First-principles data

According to rev-vdW-DF2, Tl₂SiF₆ (Fm3̄m) has a unit cell volume (36 atoms) of 618.7 Å³.
At the PET-MAD-S 1.6 (machine-learned potential) level, Hg6SeTe5 (Cm) shows a unit cell volume of 829.5 Å³ and a number of formula units Z of 2.
According to DFT (PBEsol), CrTiCN (Cm) has a unit cell volume (Z = 2) of 71.78 Å³ and a volume per atom of 8.972 Å³.
At the r2SCAN meta-GGA level, ScYO₃ (R3̄c) shows a cell volume V (hexagonal axes) of 421.5 Å³, a number of atoms in the cell of 30 and a volume per atom of 14.05 Å³.
According to PET-OMat-S (machine-learned potential), MnOsSi₂ (P2₁) has a volume of the conventional unit cell (Z = 2) of 101.3 Å³ and a volume per atom of 12.67 Å³.
According to HSE06 hybrid DFT, CaGa₂P₂ (P6₃/mmc) has a unit cell volume (Z = 2) of 210.8 Å³.
According to r2SCAN meta-GGA, Hf2Ni (I4/mcm) has a unit cell volume (Z = 4) of 212.6 Å³ and a volume per atom of 17.72 Å³.
According to DFT (PBE), Ba₂ZrHfO₆ (P4/mmm) has a volume of the conventional unit cell of 149.6 Å³ and a number of formula units Z of 1.
According to r2SCAN meta-GGA, ScPd₅Al₄ (P4/mmm) has a unit cell volume of 148.9 Å³ and a number of atoms in the cell of 10.
According to GFN1-xTB (tight binding), Al₄PAs₃ (P4̄m2) has a cell volume V of 172.5 Å³, a number of formula units Z of 1 and a volume per atom of 21.56 Å³.
According to PBE+U, SrInVO₄ (Pnma) has a unit cell volume (Z = 4) of 358.7 Å³.
According to r²SCAN+rVV10, CsLi₂Cl₃ (Pbcn) has a unit-cell volume (24 atoms) of 605.3 Å³ and a volume per atom of 25.22 Å³.
According to r2SCAN meta-GGA, MgTl₂SiS₄ (I4̄2m) has a conventional cell volume of 387.6 Å³ and a number of atoms in the cell of 16.
According to DFT (PBE), NbCu₂Ir (P4/mmm) has a cell volume V (Z = 1) of 56.84 Å³.
At the r²SCAN+SOC level, SrCu₂In₅ (C2/m) shows a unit-cell volume (16 atoms) of 366.6 Å³ and a volume per atom of 22.91 Å³.
At the DFT (PBEsol) level, Pb₂MgS₃ (P3̄m1) shows a unit cell volume (Z = 1) of 137.7 Å³.
At the r2SCAN meta-GGA level, Ca₂SnO₄ (Pbam) shows a unit cell volume of 182.3 Å³ and a number of formula units Z of 2.
According to r2SCAN meta-GGA, ScPtAlSi (Cmc21) has a unit cell volume of 260.2 Å³, a number of formula units Z of 4 and a volume per atom of 16.26 Å³.
According to r2SCAN meta-GGA, Cr3Mn2N (P41) has a unit-cell volume of 288.7 Å³, a number of atoms in the cell of 24 and a volume per atom of 12.03 Å³.
At the r2SCAN meta-GGA level, CrFeAs4 (P2/m) shows a unit cell volume of 98.70 Å³ and a number of atoms in the cell of 6.
According to OFR2, Ta2NbSi (Ama2) has a unit cell volume of 261.8 Å³, a number of atoms in the cell of 16 and a volume per atom of 16.36 Å³.
At the PET-OMAD-S (machine-learned potential) level, VTaC₂ (P6̄) shows a cell volume (Z = 3) of 131.6 Å³ and a volume per atom of 10.96 Å³.
At the rev-vdW-DF2 level, Ru₂Al₃ (I4/mmm) shows a unit cell volume (10 atoms) of 136.5 Å³.
At the r2SCAN meta-GGA level, α-WP₂ shows a unit-cell volume (12 atoms) of 176.5 Å³.